First-principles data

[r2SCAN+rVV10] Bi10Mg9 [R3m]: cell volume V (hexagonal axes, 57 atoms) = 1693 Å³
[r²SCAN] IrNiMgSc [F-43m]: cell volume V = 244.0 Å³, number of formula units Z = 4
[r2SCAN+rVV10] Sn4In7Zn4MoSb16 [P-4]: cell volume V = 1044 Å³, number of atoms in the cell = 32
[r2SCAN+rVV10] Bi6PtPd [R-3]: cell volume V (hexagonal axes) = 658.3 Å³, number of formula units Z = 3
[r2SCANh] CaAl2Si2-type Cd2BaAs2: cell volume V = 138.1 Å³, number of formula units Z = 1
[LDA] Bi2SSe2 [R-3m]: cell volume V (hexagonal axes) = 394.5 Å³, number of formula units Z = 3
[PET-OMat-S (machine-learned potential)] CdLiRbS2 [I-4m2]: cell volume V = 250.9 Å³, number of atoms in the cell = 10
[r2SCAN+rVV10] vanadium(V) oxide (V2O5) [C2/c]: cell volume V = 1533 Å³, number of atoms in the cell = 112
[SevenNet-l3i5 (machine-learned potential)] MnCoB2 [Pmn21]: cell volume V = 64.39 Å³, number of atoms in the cell = 8
[CHGNet 0.3.0 (machine-learned potential)] rhombohedral antimony [R-3m]: cell volume V (hexagonal axes) = 183.9 Å³, number of atoms in the cell = 6
[PBEsol+U] Cu2SiO4 [I-42m] (remark: not the ground state): cell volume V (Z = 2) = 158.7 Å³, volume per atom = 11.34 Å³
[r2SCAN+rVV10] Tl6I5Br [C2/m]: cell volume V (24 atoms) = 981.6 Å³
[PET-OMat-S (machine-learned potential)] Tl8SeS4Te3 [Cmm2]: cell volume V = 992.4 Å³, number of formula units Z = 2
[r²SCAN] Ti3BO [Cmcm]: cell volume V = 230.8 Å³, number of atoms in the cell = 20, volume per atom = 11.54 Å³
[r²SCAN] CuIr2B2 [P-3m1]: cell volume V (Z = 1) = 56.10 Å³
[r2SCAN+rVV10] Sr(H2PO4)2·H2O [P-1]: cell volume V = 387.4 Å³, number of atoms in the cell = 36, volume per atom = 10.76 Å³
[LDA] InSbTe3 [Cmc2_1]: cell volume V (20 atoms) = 624.0 Å³
[HSE06] Bi2SrTe4 [R-3m]: cell volume V (hexagonal axes) = 767.5 Å³, number of atoms in the cell = 21, volume per atom = 36.55 Å³
[GGA-PBE] antifluorite sodium selenide: cell volume V = 321.1 Å³, number of formula units Z = 4
[GGA-PBE] tungsten disilicide (WSi2) [P6/mmm]: cell volume V (Z = 1) = 42.31 Å³
[r²SCAN] CoMgLi2F6 [R3]: cell volume V (hexagonal axes) = 302.4 Å³, number of atoms in the cell = 30
[rev-vdW-DF2] SnGe5N8 [F-43m]: cell volume V (56 atoms) = 610.2 Å³, volume per atom = 10.90 Å³
[EAM (force field)] AlPdNi2 [P4/mmm]: cell volume V (4 atoms) = 54.15 Å³
[r²SCAN] beryllium hydride (BeH2) [I-42d]: cell volume V (Z = 4) = 96.75 Å³, volume per atom = 8.062 Å³
[r²SCAN] ilmenite-type lithium metaarsenate: cell volume V (hexagonal axes) = 284.7 Å³, number of atoms in the cell = 30
[GGA-PBEsol] VNbTi4Si4 [P4/m]: cell volume V (Z = 1) = 146.1 Å³, volume per atom = 14.61 Å³
[r²SCAN] Y2Si3Al3 [Pmmm]: cell volume V (8 atoms) = 147.3 Å³
[r²SCAN] ZrAuIn [F-43m]: cell volume V (12 atoms) = 270.8 Å³
[HSE06] Ni2FePt2Si2 [C2/m]: cell volume V (14 atoms) = 178.8 Å³
[r²SCAN] InN [F-43m]: cell volume V = 125.0 Å³, number of formula units Z = 4
[r²SCAN] Sr2LiAsO [P4/mmm]: cell volume V = 106.1 Å³, number of formula units Z = 1
[rMS-RPBEl] Ga2PtLa [Cmmm]: cell volume V (Z = 4) = 340.3 Å³